First-principles data

monoclinic ZrRb3Se3 (C2/m, monoclinic) / r2SCAN+rVV10 shifted to the HSE06 gap / refractive index in the long-wavelength limit 2.13 / ε_∞ 4.55 / refractive index at 589 nm 2.23 / double refraction at long wavelengths 0.212 / optical anisotropy Δn (589 nm) 0.423 / lowest photon energy with direct absorption coefficient α_dir ≥ 1 μm⁻¹ 1.34 eV
hexagonal TaTiGeC (P63mc, hexagonal) / r2SCAN meta-GGA / Ta quadrupolar coupling constant C_Q (absolute value) 216 MHz / highest nuclear quadrupole resonance frequency of tantalum 46.3 MHz / principal EFG component V_zz at the Ge site -17.5 ×10²¹ V/m² / η_Q(Ge) 0.00 / Ge quadrupolar coupling constant C_Q (absolute value) 82.8 MHz / highest nuclear quadrupole resonance frequency of germanium 13.8 MHz
monoclinic BiS2 (C2/m, monoclinic), hole-type charge carriers / r2SCAN with spin–orbit coupling (remark: The undoped crystal's own electrons and holes change the coefficient by 10 μV/K or more up to 10¹⁸ per cm³ at 900 K, and the second set's often at heavier doping and lower temperature too. Those values hang on the gap, and on giving electrons and holes the same relaxation time. r2SCAN usually makes a gap too narrow. HSE06 gives these bands a gap of 1.47 eV) / thermopower at 600 K for a doping level of 1e+18 cm⁻³ 760 uV/K / thermopower at 600 K for a doping level of 1e+19 cm⁻³ 562 uV/K / thermopower at 600 K for a doping level of 1e+20 cm⁻³ 364 uV/K / thermopower at 600 K for a doping level of 1e+21 cm⁻³ 173 uV/K
rhombohedral Y2SbS (R-3m, rhombohedral) / r2SCAN+rVV10 / unscreened Drude plasma energy 4.10 eV / lowest of the three principal unscreened plasma energies 3.94 eV / lowest plasmon energy ħω_pl 15.77 eV / α_s (opaque sample) 59 % / daylight transmission at 10 nm thickness 53 % / hyperbolic bandwidth 0.00 eV
interface of CdxMg1−xSe (x = 0.125) with InAs0.5P0.25Sb0.25 grown on InAs(110) / HSE06 with spin–orbit coupling (remark: this method failed a lab check: barrier for electrons) / conduction band offset (InAs0.5P0.25Sb0.25 relative to Cd0.125Mg0.875Se) -0.894 eV
hexagonal CuSc6Se2 (P-62m, hexagonal) / r2SCAN meta-GGA / B_0 80 GPa
monoclinic SrB2F8 (C2/m, monoclinic) / r2SCAN meta-GGA / B quadrupolar coupling constant C_Q (absolute value) 0.084 MHz / highest nuclear quadrupole resonance frequency of boron 0.048 MHz
trigonal CdMgSeS (P3m1, trigonal) / r2SCAN+rVV10 / B_0 57 GPa
SrTiIrO6 (P312), at 300 K / r2SCAN meta-GGA / frequency ω at which the normalized cumulative κ_L of 100 nm grains reaches 50% 64 1/cm / frequency ω at which the normalized cumulative κ_L of 100 nm grains reaches 90% 156 1/cm
Mg4ZrN4 (P-1) / HSE06 hybrid DFT / average volume per atom 13 Å³/atom
O0.6La0.4 glass, Mg_i defect / HSE06 hybrid DFT (remark: this method missed its lab check; a learned potential made the glass) / σ of the vertical level E − E_V over sites, q = +1 → +2 0.26 eV / σ of the vertical level E − E_V over sites, q = 0 → +1 0.21 eV
RbLi2InBr6 (R-3) / r2SCAN+rVV10 / valence-band hole effective mass within the ab plane 1.3 m0
CeO2(111) covered by Co2Si(100) / r2SCAN+rVV10 / shortest interfacial contact distance 1.80 Å / interface dipole Δ -0.37 eV
hexagonal CuZr6Sb2 (P-62m, hexagonal) / r2SCAN meta-GGA / ρλ along the worst axis 46.4 ×10⁻¹⁶ Ω m²
Cu2Fe2Ge4O13 (P21/m), (001) surface, ending in 2 O over Ge, from the bulk band edges / HSE06 hybrid DFT / surface ionisation energy 9.6 eV
Mo(111) contact on Ba2Bi2O5(10-1) / r2SCAN+rVV10 with HSE06 band edges (remark: this method failed a lab check: a barrier's change between two metals on one substrate) / n-type SBH -0.04 eV / p-type SBH 2.76 eV
trigonal Pd3P2S8 (P-3m1, trigonal) / r2SCAN meta-GGA / square root of the 1D mean-square displacement of P at 0 K 4.9 pm / square root of the 1D mean-square displacement of P at 300 K 11.7 pm / square root of the 1D mean-square displacement of S at 0 K 5.6 pm / square root of the 1D mean-square displacement of S at 300 K 13.1 pm / square root of the 1D mean-square displacement of Pd at 0 K 4.1 pm / square root of the 1D mean-square displacement of Pd at 300 K 11.3 pm
orthorhombic ScZrLa2Ge2 (Immm, orthorhombic), under 2 GPa / HSE06 hybrid DFT / lowest zone-centre optic mode frequency (negative when imaginary) 76.80 1/cm
fischesserite AuAg3Se2, Sr_Ag defect, Δμ at the growth limit of lowest defect ΔH_f / r2SCAN with HSE06 band edges / energy of formation for net charge +1 with the electron chemical potential at the VBM 0.57 eV / energy of formation for net charge 0 with the electron chemical potential at the VBM 1.45 eV
BS2 (P21/c), holes / r2SCAN with spin–orbit coupling / thermopower at 900 K for a doping level of 1e+18 cm⁻³ 773 uV/K / thermopower at 900 K for a doping level of 1e+19 cm⁻³ 575 uV/K / thermopower at 900 K for a doping level of 1e+20 cm⁻³ 376 uV/K / thermopower at 900 K for a doping level of 1e+21 cm⁻³ 174 uV/K
orthorhombic GaAuLa2 (Amm2, orthorhombic) / r2SCAN meta-GGA / La 5d orbital occupancy per atom 2.1 / centroid of the occupied La 5d PDOS (E_F = 0) -1.87 eV / La 4f orbital occupancy per atom 0.1 / centroid of the occupied La 4f PDOS (E_F = 0) -1.45 eV / Au 5d orbital occupancy per atom 9.5 / centroid of the occupied Au 5d PDOS (E_F = 0) -4.99 eV
Ge2Sb2Te5(0001) covered by PbSe(111) / r2SCAN+rVV10 / work of separation per unit area 0.35 J/m2 / shortest interfacial contact distance 3.47 Å
orthorhombic NaFr3Br4 (Cmmm, orthorhombic) / r2SCAN+rVV10 / energy above the hull (EAH) 109 meV atom⁻¹ / crystal density 4.77 g/cm³ / formation enthalpy with spin-orbit coupling -1.835 eV atom⁻¹
TaNbCo4Mo2 (P-4m2) / PET-OMat-S (machine-learned potential) / polycrystalline shear modulus in the Voigt-Reuss-Hill approximation 56.89 GPa / aggregate Young's modulus Y (VRH) 155.5 GPa / stiffness matrix element C11 288.8 GPa / stiffness matrix element C12 121.4 GPa / stiffness matrix element C13 173.5 GPa / stiffness matrix element C33 237.9 GPa
monoclinic Al5Cu (C2/m, monoclinic) / r2SCAN meta-GGA (remark: doubtful) / direction-averaged ω_p 9.717 eV
orthorhombic SnLa2Sb (Cmcm, orthorhombic) / r2SCAN+rVV10 / abs. cross section per particle volume (small sphere in water, 400–700 nm) 13 μm²/μm³ / abs. cross section per particle volume (small sphere in water, 700–1350 nm) 5.6 μm²/μm³
rutile GeO2 (P42/mnm, tetragonal), +4.5% [001]/[110] shear strain / HSE06 hybrid DFT / calculated E_g (direct) 3.803 eV / E_strained − E_unstrained 9.282 meV atom⁻¹ / shearing stress 7.130 GPa [experiment: unstrained GeO2 (rutile, P42/mnm): band gap = 4.68 eV]
Lu2PdAg (P4/mmm) / DFT (PBEsol) / average volume per atom 21 Å³/atom
tetragonal InPdTiMg (P4mm, tetragonal) / r2SCAN meta-GGA / modulus of rigidity (G) 40.0 GPa / Young's modulus 104 GPa / Poisson's ratio 0.30 / crystal density 6.70 g/cm³ / incompressibility K 86.0 GPa / universal anisotropy 0.55
orthorhombic Al4Ga3InLa2 (Amm2, orthorhombic), +0.8% strain applied along the [001] axis / r2SCAN meta-GGA / density of states N(E) averaged over approximately E_F ± 0.2 eV 0.493 states/eV per atom / E_strained − E_unstrained 0.294 meV atom⁻¹ / uniaxial stress (+ tensile, − compressive) 0.462 GPa
hexagonal La5Si3O13 (P63/m, hexagonal) / r2SCAN meta-GGA / largest site-resolved magnetic moment 0.17 Bohr magnetons / μ_0M 0.00 T / energy by which FM order is favored over the best competing order -2 meV per magnetic atom
monoclinic ScPdLaTe3 (P21/m, monoclinic) / r2SCAN with spin–orbit coupling (remark: The undoped crystal's own electrons and holes change the coefficient by 10 μV/K or more up to 10²⁰ per cm³ at 300 K, up to 10²⁰ at 600 K and up to 10²⁰ at 900 K, and the second set's often at heavier doping and lower temperature too. Those values, of which some even have their sign reversed, hang on the overlap, and on giving electrons and holes the same relaxation time. r2SCAN can close a real gap. HSE06 gives these bands no gap) / undoped σ/τ along the least conducting axis at 300 K 3.2 ×10¹⁸ per Ω m s / undoped σ/τ along the least conducting axis at 600 K 3.2 ×10¹⁸ per Ω m s / undoped σ/τ along the least conducting axis at 900 K 3.2 ×10¹⁸ per Ω m s